Calculated properties

formula, space group, functional, remark, result
HfSnZnN, Cmcm, r2SCAN, -, unit-cell volume (16 atoms) 299.6 Å³
GaAlP2, P-4m2, PBE, -, unit cell volume 166.9 Å³; number of formula units Z 2
LaTaSiO6, C2/c, PBE, -, volume of the unit cell 493.6 Å³; number of atoms in the cell 36
KMo6S8, R-3, r2SCAN, -, "cell volume V (hexagonal axes, 45 atoms) 887.0 Å³"
KBaTi2O6, Fm-3m, r2SCAN, -, cell volume V 498.2 Å³; number of atoms in the cell 40
La5CSe4, I4, HSE06, -, volume of the conventional unit cell 536.9 Å³; number of atoms in the cell 20
Y2InSn2, P4/mbm, PET-OMat-S (machine-learned potential), -, unit-cell volume 271.5 Å³; number of atoms in the cell 10; volume per atom 27.15 Å³
Sr2PbTiO6, Amm2, PBE, doubtful, cell volume 287.3 Å³; number of atoms in the cell 20; volume per atom 14.36 Å³